Computed values

At the r2SCAN level, ZrNiSi2 in Cmcm, No. 63 shows a K_0 of 169 GPa.